According to r2SCAN+D4, triclinic GaONCl₄ (No. 1) has a total spin moment per formula unit of 0.00 μB.

At the r2SCAN+rVV10 level, rhombohedral BaBi₂Se₄ (No. 166) shows a total spin moment of 0.00 μB/formula unit.

At the DFT (PBE) level, hexagonal Mn₃Co₃AsP₂ (No. 189) (remark: another spin order may be lower) shows a total spin moment of 9.22 μB/formula unit.

At the r2SCAN meta-GGA level, orthorhombic Cr₃Pd₁₃ (No. 38) shows a net moment per formula unit of 0.00 μB.

At the r2SCAN meta-GGA level, monoclinic K₂GdO₃ (No. 10) shows a total spin moment of 0.00 μB per formula unit.

At the revTPSS level, cubic Mn₂CoSn (No. 216) (remark: other calculations of this phase find no net moment) shows a total magnetic moment per formula unit of 8.30 μB.

At the HSE06 hybrid DFT level, Fe3GaZn2 (P6/mmm) (remark: not the ground state) shows a magnetic moment per formula unit of 0.00 μB.

At the DFT (PBEsol) level, tetragonal CoPtCuAl₅ (No. 99) shows a total spin moment of 0.17 μB/formula unit.

According to r2SCAN meta-GGA, cubic FeIn₂S₄ (No. 227) has a total spin moment of 0.00 μB/formula unit.

At the HISS level, monoclinic ZrVO₄ (No. 7) (remark: another spin order may be lower) shows a magnetic moment of 1.00 μB per formula unit.

According to r2SCAN meta-GGA, hexagonal CsLi₃F₄ (No. 190) has a net moment of 0.00 μB per formula unit.

According to DFT (PBEsol), monoclinic MgNiCr₂O₈ (No. 12) (remark: another spin order may be lower) has a magnetic moment of 2.00 μB per formula unit.

According to r2SCAN meta-GGA, RbMnTe2 (I-4m2) has a total spin moment of 4.0 μB per formula unit.

According to B3LYP, Yb2Ti2O7 (Fd-3m) has a magnetic moment of 2.00 μB per formula unit.

According to DFT-LDA, TaVMn4Ga2 (I4/mmm) (remark: doubtful: the result may owe much to the strain of another method's geometry; another spin order may be lower) has a total magnetic moment of 4.32 μB per formula unit.

According to r2SCAN meta-GGA, orthorhombic LiCu₂MgAlTe₄ (No. 62) has a total spin moment of 0.00 μB per formula unit.